crystal & space group & method & volume-normalized absorption cross section of a small nanosphere in water (400–700 nm) [μm²/μm³] & volume-normalized absorption cross section of a small nanosphere in water (700–1350 nm) [μm²/μm³] \\
\hline
monoclinic CuAgSb$_{2}$Se$_{4}$ & C2, #5 & r2SCAN+rVV10 & 9.4 & 1.7 \\
cubic MgBa$_{2}$SbO$_{6}$ & Fm$\bar{3}$m, #225 & r2SCAN & 0.89 & 13 \\
hexagonal IrMg$_{3}$ & P6$_{3}$cm, #185 & r2SCAN & 18 & 5.6 \\
cubic AuPtCa$_{2}$ & Fm$\bar{3}$m, #225 & r2SCAN & 25 & 8.1 \\